Calculated properties

Compound	Space group	Case	Theory	Volume [Å³/atom]
CdZnTe2	Pmm2	-1% biaxial strain in the (001) plane	LDA	30.1